According to r2SCAN+rVV10, amorphous Ge31Se69 (remark: a learned potential made the glass) has a mass per unit volume of 4.14 g/cm3.
At the r2SCAN level, Sc2SbN (P6_3/mmc) shows a theoretical density of 5.56 g/cm3, an E_compound − E_competing phases of 241 meV per atom, an E_coh per atom of 5.26 eV/atom and a DOS at the Fermi level of 0.64 per eV per atom.
At the a learned potential level, glassy 91.9SiO2–5.4Sc2O3–2.7Y2O3 (mol%) shows a mass per unit volume of 2.388 g/cm3, a number of atoms per unit volume of 66.143 atoms/nm³ and a ⟨CN_cation⟩ of 4.190.
According to r2SCAN+U, nickel(II) dichromate (NiCr2O7) (P6_3/m) has a theoretical density of 2.93 g/cm3 and an E_compound − E_competing phases of 11 meV per atom.
At the r2SCAN+rVV10 level, Cu2HfRuS5 (P63/mmc) shows a theoretical density of 5.23 g/cm3, an E_compound − E_competing phases of 258 meV per atom, an E_coh per atom of 4.78 eV/atom and a DOS at the Fermi level of 0.48 per eV per atom.
At the r2SCAN+rVV10 level, glassy 39.8In2O3–43.8SiO2–16.4Ga2O3 (mol%) (remark: a learned potential made the glass) shows a density (d) of 5.291 g/cm3, a Young's modulus of 101.782 GPa, a ⟨CN_cation⟩ of 5.004, a bond length averaged over all bonds of 1.986 Å and a formation energy of -2.187 eV/atom.
According to r2SCAN, non-crystalline Co44Fe20Si19B17 (remark: a learned potential made the glass) has a density (d) of 7.236 g/cm3, a mean number of nearest neighbours of 11.865, a bond length averaged over all bonds of 2.430 Å and a formation energy of -0.118 eV/atom.
According to a learned potential, glassy Si0.43Al0.34Sc0.16Ti0.07O1.361N0.259 has a mass per unit volume of 2.886 g/cm3, a number of atoms per unit volume of 79.609 atoms/nm³ and a ⟨CN_cation⟩ of 4.451.
At the r2SCAN+rVV10 level, MoCuAsS (R3m) shows a theoretical density of 6.78 g/cm3 and an E_coh per atom of 4.47 eV/atom.
At the r2SCAN level, ZnIn2GeN4 (Pc) shows a theoretical density of 6.60 g/cm3, an E_compound − E_competing phases of 16 meV per atom and an E_coh per atom of 3.86 eV/atom.
At the r2SCAN level, AlOsO4 (aluminum osmium oxide) (C2/m) shows a theoretical density of 7.94 g/cm3 and an E_coh per atom of 5.86 eV/atom.
According to r2SCAN+U, Mn2AlO2F3 (P2_1) has a theoretical density of 3.91 g/cm3 and an E_compound − E_competing phases of 46 meV per atom.